Computed values

Within r2SCAN, recoil-free γ-ray resonance absorption by antimony-121 in MnNiSb6 in C2/m is found to have a site-averaged isomer shift δIS (rel. to InSb) of -1.42 mm/s. Within r2SCAN, recoil-free γ-ray resonance absorption by antimony-121 in BaRh6Sb4 in P-6m2 is found to have a site-averaged isomer shift δIS (rel. to InSb) of 1.64 mm/s.